Tl₂BaCeSe₄ (P2/m)
functional: r²SCAN+rVV10
mean Bader basin volume V_Bader of Tl: 32.7 Å^3
mean Bader basin volume V_Bader of Ba: 27.2 Å^3
mean Bader basin volume V_Bader of Ce: 20.4 Å^3
mean Bader basin volume V_Bader of Se: 36.1 Å^3

Na3TlI4 (Cmmm), Te substituting for I (next to 5 Na and 1 Tl), 6.25% Te
functional: DFT (LDA)
net spin magnetisation per cell: 0.995 μB
maximum local spin moment: 0.218 μB

P42/mnm TaO2(100) on I-42m Cu2ZnGeSe4(103)
functional: r²SCAN+rVV10
remark: this method failed a lab check: work of separation
work of interfacial separation: 0.761 J/m²

alpha-LiIO₃, at the r²SCAN equilibrium geometry
functional: DFT-PBEsol
remark: on the structure from r²SCAN, of the electrons alone, at long wavelengths
index of refraction (n): 1.92
double refraction: 0.136
experimental value: refractive index 1.86 (single crystal), size of the birefringence 0.15 (α, single crystal, approximate, no - ne)

Ca2Ge (Pnma)
functional: DFT-r2SCAN
K_0: 38 GPa

(102)-oriented Tc₃FeAl₄ surface (Pmma)
functional: DFT-r2SCAN
work function φ: 4.50 eV

MgTiPt₆ (P4/mmm)
functional: DFT-r2SCAN
lattice parameter along the a axis: 3.926 angstrom
c lattice constant: 7.815 angstrom
density ρ: 17.13 g/cc
mean NN distance: 2.750 angstrom

eta′-Cu₆Sn₅
functional: DFT-r2SCAN
d_NN(Cu–Cu): 2.52 angstrom
minimum Cu–Sn interatomic distance: 2.62 angstrom

TaO₂(100)/PtO₂(100) interface
functional: r²SCAN+rVV10
shortest nearest-neighbor distance across the interface: 1.79 angstrom
interfacial dipole: -2.03 eV

Sr2AgSn3 (Pmm2)
functional: DFT-r2SCAN
formation energy: -0.55 eV per atom

La₃MoO₆ (R3̄), at a temperature of 600 K
functional: r²SCAN+U
heat-carrier mean free path (median): 44 nm
median velocity of the phonons responsible for heat conduction: 2.5 km/s
thermal-conductivity-weighted median phonon lifetime: 13 ps

ordered MgTe₀.₂₅S₀.₅Se₀.₂₅ (Pmm2)
functional: DFT-r2SCAN
ε(0): 6.8

Ti₈ON₃ (C2/m)
functional: DFT-r2SCAN
N(E_F): 0.86 per eV per atom

CaTe₂ (Pa3̄), tellurium monovacancy (VTe)
functional: DFT-HSE06
transition level ε(2+/0) measured from the VBM: 0.25 eV
transition level ε(2+/0) measured down from the CBM: 2.34 eV

ordered In₀.₅Al₂.₅PBi₂ (Cm)
functional: DFT-r2SCAN
formation energy: -0.13 eV per atom

CrNi₅Sb (P4/mmm)
functional: DFT-r2SCAN
average volume per atom: 12.9 Å³ per atom